Ag2HgGeSeS3 (space group Cm, No. 8); r2SCAN; calculated band gap 0.4 eV
Mn3O2(BO3) (space group P2/m); HSE06; calculated band gap 1.0 eV
GeRuTe (space group P2_1/c, No. 14); HSE06; calculated band gap 0.8 eV
NaMnSb (space group P4/nmm, No. 129); PBEsol+DMFT; calculated band gap 1.2 eV
Ba2Sr3As4 (space group P2_1/c, No. 14); HSE06; calculated band gap 1.3 eV
Sr2NiTaO6 (space group Fm-3m, No. 225); HSE12; calculated band gap 0.0 eV
ordered Mg0.4Cd0.6S (space group R-3m, No. 166), (11-20) slab, film 5.6 angstroms in thickness; PBEsol; calculated band gap 0.0 eV
MgP2O6 (magnesium metaphosphate) (space group P-31m, No. 162), with the lattice vectors of MgAs2O6; PBEsol; calculated band gap 3.5 eV
Mg3ZnS2Te2 (space group Pmm2, No. 25); SOGGA11-X; calculated band gap 4.5 eV
Ti3GaN2 (space group P6_3/mmc, No. 194); HISS; calculated band gap 0.0 eV
BiSbTe2 (space group P3m1); HSE06; calculated band gap 0.0 eV
BaAl2TiO6 (space group P4/mmm, No. 123), with the lattice vectors of BaAl2HfO6; r2SCAN; calculated band gap 0.6 eV